First-principles data

DFT-HSE06 gives tantalum on the magnesium site in corundum-type Mg4Ta2O9 (4d position, fractional coordinates 1/3, 2/3, 0.31) a transition level above valence band (0/-1) of 5.12 eV, a transition level below conduction band (0/-1) of 0.92 eV, a transition level above valence band (-1/-2) of 5.81 eV and a transition level below conduction band (-1/-2) of 0.23 eV.
PET-MAD-S 1.6 (machine-learned potential) gives Hf3Mo (space group #71) a lowest optical phonon at the zone centre (negative if imaginary) of 86.91 cm⁻¹.
DFT-r2SCAN predicts that Sc8CSe4S3 (space group #166) has an elastic constant (C11) of 185 GPa, an elastic constant (C12) of 48.6 GPa, an elastic constant (C13) of 62.3 GPa, an elastic constant (C33) of 178 GPa, an elastic constant (C44) of 75.4 GPa and an elastic constant (C14) of -17.3 GPa.
DFT-r2SCAN gives MnAuSb (space group F-43m) an electrons per atom (filled shells, Sb 5p) of 4.0 and a band centre from the Fermi level (filled shells, Sb 5p) of -4.14 eV.
DFT-r2SCAN gives Zn2In2Sn (space group P2/m) (remark: elastically unstable) an elastic constant (C11) of 62.5 GPa, an elastic constant (C12) of 37.9 GPa, an elastic constant (C13) of 46.4 GPa, an elastic constant (C22) of 53.5 GPa, an elastic constant (C23) of 47.8 GPa and an elastic constant (C33) of 78.9 GPa.
DFT-HSE06 gives Li2MgGeTe4 (space group #82) a calculated smallest direct gap of 2.164 eV and a hole mass (harmonic mean over directions) of 0.431 m_e.
DFT-r2SCAN predicts that Ag4SnSb (space group #99) has an interband ε2 (3 eV) of 9.6 and an interband ε2 (5 eV) of 5.3.
r²SCAN+rVV10 gives Na2BaSiS4 (space group #121) an electron density of states mass of 0.49 m_e, an effective density of conduction states at 300 K of 8.6e+18 per cm³, a distance to the next conduction band of 1.18 eV, a hole mass of 1.5 m_e, a hole density of states mass of 1.4 m_e and an effective density of valence states at 300 K of 4e+19 per cm³.